Calculated properties

Formula & Symmetry & Method & Result \\
\hline
BaCO$_3$ & #155 & hybrid DFT (HSE06) & cell volume (hexagonal axes, 15 atoms) 255.6 Å³ \\
Ni$_4$Pt$_4$Mo & #139 & PET-OMat-S (machine-learned potential) & cell volume (18 atoms) 245.2 Å³ \\